LAK predicts that CaIrO3 in Cmcm has an isotropic shear modulus of 78.9 GPa, an isotropic Young's modulus of 205 GPa, an isotropic Poisson's ratio of 0.298, an elastic constant C11 of 390 GPa, an elastic constant C12 of 97.1 GPa and an elastic constant C13 of 69.9 GPa.